DFT results

Formula	Symmetry	Case	Method	Remark	Result
zinc selenite	Pnma, no. 62	-	DFT-r2SCAN	-	optical dielectric constant 4.17; lattice contribution to the static dielectric constant 11.2; index of refraction 2.04; optical birefringence 0.145; normal-incidence reflectance below the band gap 0.117; electronic polarizability 7.03 Å³ per formula unit
C12H11Br2NO2	P-1, no. 2	-	r2SCAN+rVV10	-	ratio of bulk to shear moduli (K/G) 2.27; longitudinal sound velocity 3.27 km/s; shear wave velocity 1.72 km/s; Debye sound velocity v_D 1.92 km/s; Debye temp. 262 K; κ_L,min 0.78 W/(m K)
AgZr4 (101) surface	I4/m, no. 87	3.6 Å thick film	DFT-PBEsol	-	mean distance to the closest neighbouring atom 2.669 Å; slab thickness d between the centres of the outermost atoms 2.643 Å; shortest interatomic contact 2.579 Å
InN2Sc4Si	P-6m2, no. 187	-	DFT-r2SCAN	-	average Bader volume of Sc 10.6 Å³; average Bader volume of In 30.9 Å³; average Bader volume of Si 25.9 Å³; average Bader volume of N 14.7 Å³
MnReRh6	P4/mmm, no. 123	-	r2SCAN+DMFT at 600 K with a fixed double counting, paramagnetic	-	energy gap from paramagnetic DMFT 0.0 eV; largest instantaneous local magnetic moment along one axis from DMFT 3.84 μ_B; largest long-lived local moment of the paramagnet along a single axis from dynamical mean-field theory 3.68 μ_B
GePt5	P-1, no. 2	-	r2SCAN+SOC	-	calculated band gap E_g 0.0 eV
AlMnRh2	P4/mmm, no. 123	-	DFT-r2SCAN	-	closest Rh–Al contact distance 2.60 Å; closest Rh–Mn contact distance 2.60 Å
Mn2Se6Tl3V	C2/m, no. 12	-	DFT-r2SCAN	-	magnitude of e²qQ/h at the V site 2.84 MHz; V NQR frequency ν_NQR (highest line) 0.597 MHz
Mg4PdSr (101) surface	Pmma, no. 51	a half-occupied layer of Mg termination above Sr	DFT-r2SCAN	-	direction-averaged surface stress (tensile positive) 0.5 N/m
Ba2PdS3	Immm, no. 71	-	r2SCAN+rVV10	has imaginary modes; without LO-TO splitting	highest-frequency Γ mode without LO–TO splitting 296 cm-1
ZrTiLiIn	P4mm	-	DFT-PBEsol	doubtful	mean Fermi speed 2.242 10⁵ m/s
BaNaO6WY	F-43m, no. 216	-	r2SCAN shifted to the HSE06 gap	-	n(0) 2.04; optical dielectric constant 4.14; optical constant n at 589 nm 2.09; Abbe number V_d 24; direct-transition absorption onset at α = 1 × 10⁴ cm⁻¹ 4.40 eV; calculated absorption edge offset above E_g 0.47 eV